{"formula": "ZrSeS2", "sg": "P21/m, No. 11", "case": "calculated at 600 K", "xc": "r²SCAN+rVV10", "median mean free path of heat-carrying phonons [nm]": 31, "median heat-carrier speed [km/s]": 2.6, "τ_median of heat-conducting phonons [ps]": 11}
{"formula": "Na2CaGeCl6", "sg": "R3, No. 146", "case": "at 0.5 GPa", "xc": "HSE06+BSE", "binding energy of the first direct exciton [eV]": 0.859, "lowest bright exciton energy [eV]": 4.243, "n_BSE(589 nm)": 2.016}
{"formula": "Hf2RhPd", "sg": "C2/m, No. 12", "xc": "r2SCAN meta-GGA", "reflectivity for light of wavelength 450 nm [%]": 47, "reflectivity for light of wavelength 550 nm [%]": 53, "reflectivity for light of wavelength 633 nm [%]": 51, "reflectivity for light of wavelength 650 nm [%]": 51}
{"formula": "Ba2ZnN2", "sg": "I4/mmm", "xc": "HSE06@PBE", "theoretical E_g (direct) [eV]": 1.401}
{"formula": "Ba2BiSbO6", "sg": "C2/m, No. 12", "case": "F_O, on the 8j site with fractional coordinates 0.03, 0.27, 0.3", "xc": "HSE06 hybrid DFT", "(+1/-1) charge transition level above the VBM [eV]": 2.40, "(+1/-1) charge transition level below the CBM [eV]": 0.41}
{"formula": "C8H12B2N4O5", "sg": "P21212", "xc": "r²SCAN+rVV10", "VB1–VB2 splitting [eV]": 0.00}
{"formula": "Cs2NaInBr4", "sg": "P2/m, No. 10", "xc": "r²SCAN+rVV10 shifted to the HSE06 gap", "absorption threshold for vertical transitions at α = 1 μm⁻¹ [eV]": 3.74, "theoretical E_onset − E_g [eV]": 0.29, "absorption threshold for vertical transitions at α = 10 μm⁻¹ [eV]": 4.10, "589 nm absorption coefficient due to k-conserving transitions [per μm]": 0.00, "ideal solar cell efficiency for a 0.5 μm thick absorber with direct absorption only [%]": 0.4}
{"formula": "orthorhombic yttrium nickelate", "case": "double counting: following, bands: r2scan, kelvin: 600, wavelength: 5000", "xc": "r²SCAN+DMFT at 600 K with no U on the anions", "paramagnetic gap from the DMFT optics calculation [eV]": 0.0, "R(5000 nm) from DMFT [%]": 83, "α_DMFT(λ = 5000 nm) [per μm]": 20.5, "ratio of DMFT to DFT optical spectral weight up to 0.5 eV [%]": 63, "DMFT solar absorptance of a flat surface [%]": 70, "visible light transmittance of a 10 nm metal film (DMFT) [%]": 59}
{"formula": "HfZrS4", "sg": "P-3m1", "xc": "B3PW91", "theoretical E_g (direct) [eV]": 2.759}
{"formula": "Bi4V2O11", "sg": "Cm, No. 8", "xc": "r2SCAN meta-GGA", "remark": "signs depend on the cell's orientation", "electro-optic tensor element r53 [pm/V]": 1.15, "electro-optic tensor element r13 [pm/V]": 1.09, "electro-optic tensor element r31 [pm/V]": -0.72, "electro-optic tensor element r21 [pm/V]": -0.03}
{"formula": "La3Ru2Pd2Ge4", "sg": "Immm, No. 71", "xc": "r2SCAN meta-GGA", "wavelength of the dip in reflectivity [nm]": 450, "R at the reflectance dip [%]": 40}
{"formula": "V5Ru3", "sg": "P4/mmm, No. 123", "case": "+2.25% (001) biaxial strain", "xc": "vdW-DF3-opt2", "theoretical energy gap [eV]": 0.00}